formula, symmetry, method, result
CaRuIrGa2, "P4/nmm, tetragonal", r2SCAN, T_ord (mean field) 694 K; ΘCW 692 K
InVBr3, Pnma, r2SCAN+U+rVV10, T_ord (mean field) 37 K; ΘCW -22 K; magnon band width 7.6 meV; speed of the fastest magnons 2.1 km/s
La5Tc2O12, C2/m, r2SCAN, T_ord (mean field) 594 K; magnon band width 176 meV